DFT results

TlThCl5 (space group Immm) by r²SCAN+rVV10 -> mh* (∥ c) 0.47 m₀, mh* (∥ a) 1.0 m₀